Simulation summary

SrNb2O6 [Pbam] was studied in r²SCAN, where its volume of the conventional unit cell (18 atoms) equals 240.7 Å³.

Within MACE-MPA-0 (machine-learned potential), HfPd5 [Cmmm, No. 65] is found to have a volume of the conventional unit cell of 192.9 Å³, a number of atoms in the cell of 12 and a volume per atom of 16.07 Å³.